DFT results

B2 C1 N1 Pd2 Y2 (P4mm) was studied in r2SCAN, where its yttrium 4d density of states at the Fermi energy per eV per yttrium atom equals 0.43, its palladium 4d density of states at the Fermi energy per eV per palladium atom equals 0.23, its boron 2p density of states at the Fermi energy per eV per boron atom equals 0.25, its carbon 2p density of states at the Fermi energy per eV per carbon atom equals 0.15 and its nitrogen 2p density of states at the Fermi energy per eV per nitrogen atom equals 0.095.